Q: What does PET-OMat-S+D3(BJ) (machine-learned potential) give for CdZnS2 (Pmn21, No. 31)?
A: The unit cell volume is 177.2 Å³, the number of atoms in the cell is 8 and the volume per atom is 22.15 Å³.

Q: What does PET-OMat-S (machine-learned potential) give for Ge3C (R-3m, No. 166)?
A: The unit cell volume (hexagonal axes) is 432.3 Å³, the number of formula units Z is 6 and the volume per atom is 18.01 Å³.

Q: What does DFT-LDA give for Nb3Ru (P4/mmm, No. 123)?
A: The cell volume (Z = 1) is 64.60 Å³ and the volume per atom is 16.15 Å³.

Task: estimate the r²SCAN result for Rb4W4O13 (P4/mmm, No. 123).
Answer: cell volume (21 atoms) 287.1 Å³

Q: What does r²SCAN give for Ba4SnSi3Ge4 (P1, No. 1)?
A: The cell volume (12 atoms) is 337.1 Å³ and the volume per atom is 28.09 Å³.

Q: What does PBEsol+D3 give for CsLiGeF6 (P312, No. 149)?
A: The unit cell volume is 144.6 Å³ and the number of atoms in the cell is 9.

Q: What does PET-OMAD-S (machine-learned potential) give for CO2 (C2221, No. 20)?
A: The volume of the unit cell is 189.5 Å³ and the number of formula units Z is 8.

Q: What does PET-OMat-S (machine-learned potential) give for face-centered cubic Au?
A: The unit cell volume is 71.76 Å³ and the number of atoms in the cell is 4.

Q: What does PET-OMat-S (machine-learned potential) give for Si3Ge5 (Pmm2)?
A: The volume of the conventional unit cell is 179.1 Å³, the number of atoms in the cell is 8 and the volume per atom is 22.39 Å³.

Task: estimate the HSE result for ErGeS (P4/nmm, No. 129).
Answer: unit cell volume (Z = 2) 122.5 Å³

Q: What does GGA-PBEsol give for Cd4SeTe3 (R-3m, No. 166)?
A: The conventional cell volume (hexagonal axes, 24 atoms) is 623.7 Å³ and the volume per atom is 25.99 Å³.

Q: What does r²SCAN+U give for Ni3Au6O14 (P1)?
A: The cell volume V (Z = 3) is 1100 Å³ and the volume per atom is 15.94 Å³.

Task: estimate the SevenNet-l3i5 (machine-learned potential) result for Ir2PtCu (P4/mmm, No. 123).
Answer: unit cell volume (4 atoms) 56.40 Å³

Task: estimate the GGA-PBEsol result for TiIr2Ga (I4/mmm).
Answer: unit cell volume (8 atoms) 113.0 Å³

Q: What does HSEsol+SOC give for HfRh4Cu2Si (P4/mmm)?
A: The volume of the conventional unit cell is 105.9 Å³ and the number of atoms in the cell is 8.

Task: estimate the GGA-PBEsol result for Hf6ZrC7 (R-3m).
Answer: volume of the unit cell (hexagonal axes, Z = 3) 518.5 Å³